Simulation summary

Y-Ta-Fe compound YTa2Fe2 (I4/mmm) by r²SCAN -> ρλ along the worst axis 22.1 ×10⁻¹⁶ Ω m²
FeB-type manganese monoboride (Pnma) by rev-vdW-DF2 -> μ_spin(Mn) 1.78 Bohr magnetons
PdTi4Se8 (R-3m) by r²SCAN -> bulk elastic modulus 49 GPa
NdCu6O8Cl (Fm-3m) by HSE (remark: 4f moments left out) -> highest Cu on-site moment magnitude within atom-centered spheres 0.71 Bohr magnetons
CaPdGe2 (Immm) by r²SCAN -> second-order elastic constant C11 143 GPa, second-order elastic constant C12 44.2 GPa, second-order elastic constant C13 58.1 GPa, second-order elastic constant C22 176 GPa, second-order elastic constant C23 61.0 GPa, second-order elastic constant C33 133 GPa
titanium vanadium gold carbide (Ti2VAuC) (P4/mmm) by r²SCAN -> second-order elastic constant C11 388 GPa, second-order elastic constant C12 83.3 GPa, second-order elastic constant C13 83.2 GPa, second-order elastic constant C33 387 GPa, second-order elastic constant C44 92.2 GPa, second-order elastic constant C66 99.8 GPa
strontium vanadium oxide (Sr3V2O6) (I4/mmm) by r²SCAN -> ρ 5.115 g/cm³, mean NN distance 2.095 Å, lattice constant a 3.866 Å, c-axis lattice parameter 20.01 Å, V-site bond length averaged over the 5 nearest neighbours 1.945 Å
baddeleyite (zirconium(IV) oxide), pair made of Si on the Zr site and Al on the Zr site by HSE (remark: the host may rearrange around Al_Zr–Si_Zr(+2); the host may rearrange around Al_Zr(+1)) -> binding energy of the complex for Fermi level at the host's own trapped hole's level (isolated defects minus complex) 0.75 eV
Hg4ZnS4Se (R3m), at the lattice parameters of Cd4ZnS4Se by HSE -> calculated minimum vertical band gap 0.706 eV
diboron trioxide (P2_12_12_1) by HSE -> calculated Eg (direct) 10.17 eV, calculated band-gap energy (incl. SOC) 10.10 eV; vs experiment: B2O3 (amorphous): optical gap = 7.2 eV
orthorhombic TiSi(110) on cubic CaS(100) by r²SCAN+rVV10 (remark: this method failed a lab check: work of separation) -> work per unit area to separate the interface into two free surfaces 0.895 J m⁻²
Mg-Zr-Co compound MgZrCo (Cmcm), pressurized to 3 GPa by EAM (force field) (remark: doubtful: it relaxed to a cell whose proportions differ from the given one's by over 8%) -> lowest ω_opt(Γ) (< 0 if imaginary) 101.0 cm-1